Simulation summary

- Nb4Ta3Hf (Cmmm, no. 65): GGA-PBEsol volume of the conventional unit cell 287.1 Å³, number of formula units Z 2